Task: estimate the PBEsol result for Ni3Pd2Pt2Fe [P2/m].
Answer: longitudinal sound velocity vl (polycrystalline) 5.166 km/s, polycrystalline shear wave velocity 2.690 km/s and θD from the mean sound velocity 381.2 K

Q: What does PBEsol give for CdNa2GeSe2S2 [C2]?
A: The longitudinal sound velocity vl (polycrystalline) is 3.233 km/s, the polycrystalline shear wave velocity is 1.655 km/s and the θD from the mean sound velocity is 196.1 K.

Q: What does PBEsol give for K6B2As3P [P1]?
A: The longitudinal sound velocity vl (polycrystalline) is 3.486 km/s, the polycrystalline shear wave velocity is 1.807 km/s and the θD from the mean sound velocity is 194.6 K.

Q: What does PBEsol give for BaIn2TeSe3 [C2]?
A: The longitudinal sound velocity vl (polycrystalline) is 2.944 km/s, the polycrystalline shear wave velocity is 1.677 km/s and the θD from the mean sound velocity is 175.1 K.